First-principles data

With r2SCAN+rVV10, we obtain for the Ar interstitial in Mg₄Te₃S (space group Pmm2) a volume that one added Ar atom takes up of 32.7 Å³ and a change of the cell's net moment with one Ar atom added of 0.00 μB.